Crystal, Symmetry, Method, "Electrons per atom (filled shells, Te 5p)", "Band centre from the valence band top (filled shells, Te 5p) [eV]", "Electrons per atom (filled shells, O 2p)", "Band centre from the valence band top (filled shells, O 2p) [eV]"
trigonal YScTeO6, "P-31c, no. 163", r2SCAN meta-GGA, 1.2, -4.89, 5.0, -1.91